First-principles data

orthorhombic Zr$_{3}$CuP [Cmcm, #63]; BEEF-vdW; V/N 19.8 Å3/atom
rhombohedral PmSc(BO$_{3}$)$_{2}$ [R$\bar{3}$, #148]; DFT (r2SCAN); ΔH$_{f}$ -3.28 eV/atom